Simulation summary

With DFT (r2SCAN), we obtain for Li3Mn3Sn2 [P-3m1] a density of 5.05 g/cm³, an energy above competing phases of 59 meV/atom, a cohesive energy of 2.83 eV/atom and a states at Fermi level of 0.28 per eV per atom.
With DFT (r2SCAN), we obtain for K3Na3CaMn12Ga4As12Te4 [P-3m1] a largest atomic moment of 4.07 μB, a magnetisation of 0.00 T and a lead of parallel spins over the best other order of -279.6 meV per magnetic atom.
With DFT (r2SCAN), we obtain for Hf2TaBe2Ge2 [Immm] a density of 11.08 g/cm³, a cohesive energy of 5.68 eV/atom and a states at Fermi level of 0.25 per eV per atom.
Calculations on CuAu2PS4 [P1] with DFT (r2SCAN) (remark: signs depend on the cell's orientation) yield a piezoelectric stress coefficient (e31) of 0.11 C/m², a piezoelectric stress coefficient (e32) of 0.20 C/m², a piezoelectric stress coefficient (e33) of 0.10 C/m², a piezoelectric stress coefficient (e34) of 0.22 C/m², a piezoelectric stress coefficient (e35) of 0.04 C/m² and a piezoelectric stress coefficient (e36) of -0.10 C/m².